Computed values

Task: estimate the r2SCAN meta-GGA result for MoTeO6 (R-3).
Answer: bulk modulus B 78 GPa

Q: What does PET-OMAD-S (machine-learned potential) give for Sc3MgGa2 (P4/mmm)?
A: The bulk modulus B is 63 GPa.

Q: What does r2SCAN+rVV10 give for Sc5PTe5 (C2/m)?
A: The bulk modulus B is 62 GPa.

Task: estimate the r2SCAN meta-GGA result for tetragonal MoPd$_4$ (I4/m, #87).
Answer: bulk modulus B 219 GPa